AuSc6Se3S2 in C2/m
functional: r2SCAN meta-GGA
Au 5d projected DOS at the Fermi level (states/eV per Au atom): 0.054
Sc 3d projected DOS at the Fermi level (states/eV per Sc atom): 0.66
Se 4p projected DOS at the Fermi level (states/eV per Se atom): 0.066
S 3p projected DOS at the Fermi level (states/eV per S atom): 0.039

LaAgSn2 in Cmcm
functional: r2SCAN meta-GGA
La 5d projected DOS at the Fermi level (states/eV per La atom): 0.56
La 4f projected DOS at the Fermi level (states/eV per La atom): 0.098
Ag 4d projected DOS at the Fermi level (states/eV per Ag atom): 0.045
Sn 5s projected DOS at the Fermi level (states/eV per Sn atom): 0.056
Sn 5p projected DOS at the Fermi level (states/eV per Sn atom): 0.22

La3CSb in P6_3/mmc
functional: r2SCAN+rVV10
La 5d projected DOS at the Fermi level (states/eV per La atom): 0.96
La 4f projected DOS at the Fermi level (states/eV per La atom): 0.094
C 2p projected DOS at the Fermi level (states/eV per C atom): 0.12
Sb 5s projected DOS at the Fermi level (states/eV per Sb atom): 0.010
Sb 5p projected DOS at the Fermi level (states/eV per Sb atom): 0.093

BaSi in Cmcm
functional: r2SCAN meta-GGA
Ba 5d projected DOS at the Fermi level (states/eV per Ba atom): 0.32
Si 3p projected DOS at the Fermi level (states/eV per Si atom): 0.094

Ba4Sr3Ca2 in C2/m
functional: r2SCAN meta-GGA
Ba 5d projected DOS at the Fermi level (states/eV per Ba atom): 0.62
Sr 4d projected DOS at the Fermi level (states/eV per Sr atom): 0.46
Ca 3d projected DOS at the Fermi level (states/eV per Ca atom): 0.26

Y8Si3PS4 in R-3m
functional: r2SCAN meta-GGA
Y 4d projected DOS at the Fermi level (states/eV per Y atom): 0.25
Si 3p projected DOS at the Fermi level (states/eV per Si atom): 0.17
P 3p projected DOS at the Fermi level (states/eV per P atom): 0.044
S 3p projected DOS at the Fermi level (states/eV per S atom): 0.044

CuAg4Ga4 in I4/mmm
functional: r2SCAN meta-GGA
Cu 3d projected DOS at the Fermi level (states/eV per Cu atom): 0.096
Ag 4d projected DOS at the Fermi level (states/eV per Ag atom): 0.059
Ga 4s projected DOS at the Fermi level (states/eV per Ga atom): 0.12
Ga 4p projected DOS at the Fermi level (states/eV per Ga atom): 0.32

Ho2AlSi2 in Immm
functional: r2SCAN meta-GGA
Ho 5d projected DOS at the Fermi level (states/eV per Ho atom): 0.69
Al 3p projected DOS at the Fermi level (states/eV per Al atom): 0.15
Si 3p projected DOS at the Fermi level (states/eV per Si atom): 0.19